DFT results

Crystal & Functional & Remark & Result \\
\hline
CaS(100) [Fm$\bar{3}$m] on a Sr$_2$TiO$_4$(001) [I4/mmm] substrate & r²SCAN+rVV10 & - & work per unit area to separate the interface into two free surfaces 1.41 J/m²; shortest interfacial contact distance 2.46 Å; dipole potential step across the interface 2.07 eV \\
HfO$_2$(110) [Fm$\bar{3}$m] on a Bi$_{12}$SiO$_{20}$(110) [I23] substrate & r²SCAN+rVV10 & - & work per unit area to separate the interface into two free surfaces 1.69 J/m²; shortest interfacial contact distance 2.06 Å; dipole potential step across the interface -0.317 eV \\
Pd$_3$S(001) [Cmcm] on a VN(100) [Fm$\bar{3}$m] substrate & r²SCAN+rVV10 & - & work per unit area to separate the interface into two free surfaces 1.59 J/m²; shortest interfacial contact distance 2.01 Å \\
GaAs(110) [F$\bar{4}$3m] on a Na$_2$HgO$_2$(110) [I4/mmm] substrate & r²SCAN+rVV10 & - & work per unit area to separate the interface into two free surfaces 0.60 J/m²; shortest interfacial contact distance 1.86 Å; dipole potential step across the interface 2.14 eV \\
PdP$_2$O$_6$(210) [Pmna] on a SiC(110) [F$\bar{4}$3m] substrate & r²SCAN+rVV10 & - & work per unit area to separate the interface into two free surfaces 2.37 J/m²; shortest interfacial contact distance 1.68 Å \\
Hf$_5$Te$_4$(110) [I4/m] on a LaSF(001) [P4/nmm] substrate & r²SCAN+rVV10 & this method failed a lab check: work of separation & work per unit area to separate the interface into two free surfaces 0.72 J/m² \\
CdSnAs$_2$(110) [I$\bar{4}$2d] on a ZnSnAs$_2$(110) [I$\bar{4}$2d] substrate & r²SCAN+rVV10 & - & reversible work per unit area to separate the interface into two free surfaces 1.47 J/m²; shortest interfacial contact distance 2.46 Å; potential energy step across the interfacial dipole layer -0.07 eV \\
B$_6$As(10$\bar{1}$1) [R$\bar{3}$m] on an YNiBi(110) [F$\bar{4}$3m] substrate & r²SCAN+rVV10 & - & work per unit area to separate the interface into two free surfaces 2.50 J/m²; shortest interfacial contact distance 2.07 Å; dipole potential step across the interface 1.27 eV \\
Cr(110) bonded to Ti-ended CaTiO$_3$(010) & r²SCAN+rVV10 & this method failed a lab check: a work of adhesion's change between two substrates & reversible work per unit area to separate the interface into two free surfaces 2.03 J/m²; metal–substrate work of adhesion W$_a$ (not exceeding 2σ_metal) 2.03 J/m²; Young contact angle θ$_Y$ 111 ° \\
Hf(0001) on HfO2(001) (baddeleyite structure) & r²SCAN+rVV10 & this method failed a lab check: a work of adhesion's change between two substrates & reversible work per unit area to separate the interface into two free surfaces 2.66 J/m²; metal–substrate work of adhesion W$_a$ (not exceeding 2σ_metal) 2.66 J/m²; Young contact angle θ$_Y$ 77 ° \\
P-3m1 HfS2(0001) on Pnma GeS(100) & r²SCAN+rVV10 & - & work per unit area to separate the interface into two free surfaces 0.312 J/m²; shortest interfacial contact distance 3.24 Å; dipole potential step across the interface 0.409 eV \\
Ag$_2$F(01$\bar{1}$1) [P$\bar{3}$m1] on an As(0001) [R$\bar{3}$m] substrate & r²SCAN+rVV10 & - & work per unit area to separate the interface into two free surfaces 0.94 J/m²; shortest interfacial contact distance 2.60 Å; work function difference (Ag$_2$F minus As) 0.28 eV \\
Cu(100) [Fm$\bar{3}$m] on a Ba$_4$Sb$_2$O(001) [I4/mmm] substrate & r²SCAN+rVV10 & this method failed a lab check: work of separation & work per unit area to separate the interface into two free surfaces 1.06 J/m² \\
Ca$_5$P$_3$O$_{12}$F(0001) [P6$_3$/m] on a SrMg$_2$N$_2$(0001) [P$\bar{3}$m1] substrate & r²SCAN+rVV10 & - & work per unit area to separate the interface into two free surfaces 0.84 J/m²; shortest interfacial contact distance 2.04 Å; dipole potential step across the interface -0.83 eV \\
PtSi(100) [Pnma] on a Co$_2$B(110) [I4/mcm] substrate & r²SCAN+rVV10 & - & work per unit area to separate the interface into two free surfaces 4.74 J/m²; shortest interfacial contact distance 2.20 Å; work function difference (PtSi minus Co$_2$B) -0.05 eV \\
Ta$_2$C(01$\bar{1}$1) [P$\bar{3}$m1] on a SrBi$_2$O$_4$(100) [C2/m] substrate & r²SCAN+rVV10 & this method failed a lab check: work of separation & work per unit area to separate the interface into two free surfaces 1.39 J/m² \\